DFT (r2SCAN) gives trigonal actinium hafnium iridium oxide AcHfIrO6 (#149) an ab-plane hole mass of 10 m_e and an effective hole mass along the crystallographic c axis of 17 m_e.
r2SCAN+rVV10 gives tetragonal BiSr4Te2Br (#139) an ab-plane hole mass of 0.46 m_e and an effective hole mass along the crystallographic c axis of 0.77 m_e.
r2SCAN+rVV10 gives tetragonal Rb2SeI2Br4 (#87) an ab-plane hole mass of 2.0 m_e and an effective hole mass along the crystallographic c axis of 0.65 m_e.
r2SCAN+rVV10 predicts that hexagonal intermetallic Rb4KNaBi2 (#187) has an ab-plane hole mass of 1.9 m_e and an effective hole mass along the crystallographic c axis of 23 m_e.
DFT (r2SCAN) predicts that Cs3ReO5 (Cmcm) has an effective hole mass along the crystallographic c axis of 12 m_e.
DFT (r2SCAN) gives orthorhombic potassium nickel selenide K2Ni3Se4 (#69) a m_h* along b of 0.98 m_e, a hole effective mass along the a axis of 1.0 m_e and an effective hole mass along the crystallographic c axis of 26 m_e.
DFT (r2SCAN) gives monoclinic KCmW2O8 (#15) a valence-band hole effective mass at an angle of 12° to a of 15 m_e, a m_h* along b of 18 m_e and a hole effective mass at 12° from the c* axis of 36 m_e.
r2SCAN+rVV10 predicts that triclinic lanthanum tin sulfide La12Sn5S28 (#1) has a hole mass m_h at 3 degrees from [01−1] of 3.3 m_e, a valence-band hole effective mass at an angle of 4° to a of 5.5 m_e and a hole mass m_h at 5 degrees from [1−1−1] of 8.2 m_e.
r2SCAN+rVV10 predicts that hexagonal Tl3POS3 (#173) has an ab-plane hole mass of 2.0 m_e and an effective hole mass along the crystallographic c axis of 1.1 m_e.
r2SCAN+rVV10 predicts that rhombohedral lithium gold iodide LiAuI2 (#166) has an ab-plane hole mass of 1.1 m_e and an effective hole mass along the crystallographic c axis of 0.96 m_e.
DFT (r2SCAN) gives tetragonal lithium niobium nitride Li7NbN4 (#137) an ab-plane hole mass of 1.2 m_e and an effective hole mass along the crystallographic c axis of 3.8 m_e.
r2SCAN+U gives orthorhombic calcium uranium oxide CaUO3 (#51) a m_h* along b of 14 m_e, a hole effective mass along the a axis of 22 m_e and an effective hole mass along the crystallographic c axis of 39 m_e.